* C16H12N2O8 (space group P-1), self-trapped electron polaron: r2SCAN+rVV10 (remark: the carrier may be free) polaron self-trapping energy 0.18 eV, energy level below the conduction band minimum 0.44 eV, strain energy of the distorted lattice 0.26 eV
* W2NiAl3 (space group R-3m), under uniaxial strain of -1.5% in the [0001] direction: DFT-r2SCAN (remark: without LO-TO splitting) maximum zone-center phonon frequency (no LO-TO splitting) 603 cm⁻¹
* Li3MgTi6V2N12 (space group P-1), double counting: following, bands: pbesol, kelvin: 600: PBEsol+DMFT at 600 K smaller of the magnetic-ion shares of the valence and conduction band edge states in DMFT, taken as 0 when no gap exists or a wide band sets it 0.00 %
* Rb2OsCl6 (space group I4/mmm): r2SCAN+rVV10 net magnetization 0.00 Bohr magnetons per atom